Crystal; Space group; Method; Width of hyperbolic range [eV]; Mean interband ε2 from 800 to 2500 nm
AuTm; Cmcm; DFT (r2SCAN); 0.00; 42
AlBaPt; Pnma; DFT (r2SCAN); 0.00; 36
Hf2MgN4Sc; Imma; DFT (r2SCAN); 0.00; 0.61
La4YAu5; P4/mmm; DFT (r2SCAN); 0.00; 26
Ge2Rh3Sr2; Pmma; DFT (r2SCAN); 0.00; 27
LaMgPt; Pnma; DFT (r2SCAN); 0.00; 41
Au3SnSr2; Imm2; DFT (r2SCAN); 0.00; 30
ZnGa6Al2; P-6m2; DFT (r2SCAN); 0.00; 100
V5Mo3; Cmmm; DFT (r2SCAN); 0.00; 36
BaInSnSr; Amm2; DFT (r2SCAN); 0.26; 10
Ba2PdAuP2; P-6m2; r2SCAN+rVV10; 0.29; 11
HNi2; P-3m1; DFT (r2SCAN); 0.00; 44